Computed values

When luzonite-type As₄Ga₃In is calculated with HSE06+D3, the unit-cell volume is 186.6 Å³ and the number of formula units Z is 1.
We ran DFT (PBEsol) on ordered Ge₀.₅Si₀.₅O₂ [C2, #5] and found that its unit-cell volume is 396.5 Å³, its number of atoms in the cell is 24 and its volume per atom is 16.52 Å³.
We ran r2SCAN meta-GGA on GeIr [Pnma, #62] and found that its unit-cell volume (8 atoms) is 125.2 Å³.
We ran r2SCAN meta-GGA on orthorhombic LaTiO3 [Pnma] and found that its unit-cell volume (20 atoms) is 248.8 Å³ and its volume per atom is 12.44 Å³.
We ran r2SCAN+rVV10 on C₆H₄ClOTl [I4̄, #82] and found that its unit-cell volume (Z = 8) is 1375 Å³.
When AlCu₅Pt [R3m, #160] is calculated with DFT (PBEsol), the unit-cell volume (hexagonal axes, Z = 3) is 263.0 Å³ and the volume per atom is 12.53 Å³.
We ran PET-MAD-S 1.6 (machine-learned potential) on ordered AlSb₀.₅P₀.₅ [P4̄m2, #115] and found that its unit-cell volume (4 atoms) is 98.89 Å³ and its volume per atom is 24.72 Å³.
We ran HSE06+D3 on luzonite-type In₀.₇₅Ga₀.₂₅As [P4̄3m, #215] and found that its unit-cell volume (8 atoms) is 207.4 Å³.
We ran MACE-MPA-0 (machine-learned potential) on Al2InGa3N3As3 [P31m] and found that its unit-cell volume is 205.5 Å³ and its number of atoms in the cell is 12.
We ran MACE-MPA-0 (machine-learned potential) on AgCl₆CsRbSb [F4̄3m, #216] and found that its unit-cell volume is 1277 Å³ and its number of formula units Z is 4.
We ran MACE-MPA-0+D3(BJ) (machine-learned potential) on CaSn3Se4 [Pm-3m] and found that its unit-cell volume is 211.5 Å³ and its number of formula units Z is 1.
We ran PET-OMAD-S (machine-learned potential) on AgAu₂Ca₆Mg₃ [Cmmm, #65] and found that its unit-cell volume (Z = 2) is 633.0 Å³.
We ran PET-OMAD-S+D3(BJ) (machine-learned potential) on AsBiSr₂Zn [P2₁/m, #11] and found that its unit-cell volume is 290.7 Å³ and its number of formula units Z is 2.
We ran r2SCAN+rVV10 on Bi2ZnZrO6 [Pba2] and found that its unit-cell volume is 540.4 Å³, its number of atoms in the cell is 40 and its volume per atom is 13.51 Å³.
We ran HSE06 hybrid DFT on Pt2AlGa [P4/mmm] and found that its unit-cell volume (4 atoms) is 58.42 Å³ and its volume per atom is 14.61 Å³.
We ran r2SCAN meta-GGA on Au₄Nb [I4/mmm, #139] and found that its unit-cell volume is 175.1 Å³, its number of atoms in the cell is 10 and its volume per atom is 17.51 Å³.
We ran r2SCAN meta-GGA on Li4NH [I41/a] and found that its unit-cell volume is 229.4 Å³, its number of formula units Z is 4 and its volume per atom is 9.560 Å³.
We ran PET-OMAD-S (machine-learned potential) on GaSiTa₂ [R3m, #160] (remark: doubtful: it relaxed to a cell whose proportions differ from the given one's by over 8%) and found that its unit-cell volume (hexagonal axes) is 207.1 Å³ and its number of atoms in the cell is 12.
We ran r2SCAN+rVV10 on Ag₂Si₂Sr [I4/mmm, #139] and found that its unit-cell volume is 199.4 Å³ and its number of formula units Z is 2.
When O₄₈Sr₂₄TaW₇ [P1̄, #2] is calculated with r2SCANh, the unit-cell volume (80 atoms) is 1142 Å³ and the volume per atom is 14.27 Å³.
We ran DFT (PBE) on O₆PbSrTi₂ [P4mm, #99] and found that its unit-cell volume is 129.1 Å³ and its number of atoms in the cell is 10.
We ran r2SCAN meta-GGA on AsMnNa [P4/nmm, #129] and found that its unit-cell volume is 122.6 Å³, its number of formula units Z is 2 and its volume per atom is 20.43 Å³.
When Mo₂NbPt₂Si₆ [Cm, #8] is calculated with r2SCAN meta-GGA, the unit-cell volume is 317.7 Å³, the number of formula units Z is 2 and the volume per atom is 14.44 Å³.
When MgPtScZn [F4̄3m, #216] is calculated with r2SCAN meta-GGA, the unit-cell volume (16 atoms) is 271.1 Å³.